Computed values

r²SCAN+rVV10 run on InCo₂CuTe₄ [No. 121] finished: unit cell volume (Z = 2) = 442.2 Å³, volume per atom = 27.64 Å³
DFT (r2SCAN) run on LaLu15Zr16O56 [C2] finished: unit cell volume = 2784 Å³, number of formula units Z = 2
DFT (LDA) run on ordered Mg₀.₂₅Zn₀.₇₅Se [No. 38] finished: unit cell volume = 383.1 Å³, number of atoms in the cell = 16
PET-OMat-S (machine-learned potential) run on W [P63/mmc] finished: unit cell volume (2 atoms) = 33.15 Å³
DFT (PBEsol) run on LuBaO₆Br [No. 149] finished: unit cell volume = 139.1 Å³, number of atoms in the cell = 9
DFT (PBEsol) run on CsCl-type SiCo [Pm-3m] finished: unit cell volume (Z = 1) = 21.01 Å³
DFT (LDA) run on Tl₂PdF₆ [No. 225] finished: unit cell volume = 555.6 Å³, number of formula units Z = 4
DFT (PBE) run on BeFe₂Mn₄Si₂ [No. 38] finished: unit cell volume = 201.4 Å³, number of formula units Z = 2
DFT (PBEsol) run on HgCdTe₂ [No. 156] finished: unit cell volume = 137.8 Å³, number of formula units Z = 1
hybrid DFT (HSE06) run on CaNbF7 [Imma] finished: unit cell volume = 808.2 Å³, number of atoms in the cell = 36, volume per atom = 22.45 Å³
DFT (PBE) run on cubic perovskite HfCaO₃ [No. 221] finished: unit cell volume = 68.98 Å³, number of formula units Z = 1
r²SCAN+rVV10 run on RbBS₃ [No. 14] finished: unit cell volume = 458.2 Å³, number of formula units Z = 4
SevenNet-0 (machine-learned potential) run on ordered Mg₀.₅Zn₀.₅S [No. 166] finished: unit cell volume (hexagonal axes, 12 atoms) = 206.9 Å³, volume per atom = 17.24 Å³
BEEF-vdW run on Ti₃Sb [No. 221] finished: unit cell volume = 71.43 Å³, number of formula units Z = 1
DFT (r2SCAN) run on ZnSe [P63mc] finished: unit cell volume = 454.8 Å³, number of atoms in the cell = 20
DFT (PBEsol) run on In₂ZnSiO₆ [No. 146] finished: unit cell volume (hexagonal axes) = 319.0 Å³, number of atoms in the cell = 30